Formula & Symmetry & Case & Theory & Remark & Result \\
\hline
wurtzite BeSe & P63mc & As on Se's site & r²SCAN with HSE06 band edges & further charges may be stable & ε(0/−) − E$_v$ 1.04 eV; E$_c$ − ε(0/−) 3.09 eV \\
β-silicon nitride & - & defect pair of an aluminum dopant on a silicon site and a vacant nitrogen site & PBE0 & - & ε(2+/0) − E$_v$ 1.34 eV; ε(0/−) − E$_v$ 3.96 eV; ε(−/2−) − E$_v$ 4.31 eV \\
titanium tin oxide (TiSnO$_4$) & I4$_1$md, no. 109 & hydrogen interstitial & r²SCAN with HSE06 band edges & further charges may be stable & ε(+/0) − E$_v$ 3.18 eV; E$_c$ − ε(+/0) 0.26 eV \\
Ga2Al2As2O9 & Pbam & Ga on As's site & HSE06 & further charges may be stable & ε(0/−) − E$_v$ 3.46 eV; E$_c$ − ε(0/−) 1.54 eV; ε(−/2−) − E$_v$ 4.23 eV; E$_c$ − ε(−/2−) 0.77 eV \\